Calculated properties

C$_{9}$H$_{11}$Br$_{2}$NO$_{2}$ (space group P-1) | r2SCAN+rVV10 | average C Bader charge 0.28 e | average H Bader charge 0.10 e | average O Bader charge -1.19 e | average N Bader charge -1.03 e | average Br Bader charge -0.10 e